CdPdAu6 [I4/mmm]; PET-MAD-S 1.6 (machine-learned potential); cell volume 280.7 Å³; number of atoms in the cell 16
NaAgN2O6 [R-3]; GGA-PBEsol; cell volume (hexagonal axes) 375.2 Å³; number of atoms in the cell 30
BaCd [Pm-3m]; r²SCAN; cell volume (Z = 1) 76.15 Å³; volume per atom 38.07 Å³
Cd2AuGaSe4 [I-42m]; GGA-PBEsol; cell volume (Z = 2) 418.2 Å³; volume per atom 26.14 Å³
PtPbAsO6 [P312]; BLYP; cell volume (Z = 1) 128.2 Å³
CsCl-type HgMn [Pm-3m]; PET-OMat-S (machine-learned potential); cell volume (2 atoms) 36.97 Å³
AuZn2Ge [P4/mmm]; GGA-PBEsol; cell volume 63.94 Å³; number of atoms in the cell 4
FrLuO2 [P63/mmc]; HSE; cell volume (8 atoms) 147.6 Å³
VO [Pmmn]; r2SCAN+U; cell volume 40.04 Å³; number of formula units Z 2
AlSe [R3m]; HSE06+D3; cell volume (hexagonal axes, 12 atoms) 286.6 Å³
SrBiNbO5 [P21/c]; r²SCAN; cell volume 910.1 Å³; number of atoms in the cell 64; volume per atom 14.22 Å³
Pb4HgSeTe4 [R3m]; revTPSS; cell volume (hexagonal axes, Z = 3) 953.5 Å³; volume per atom 31.78 Å³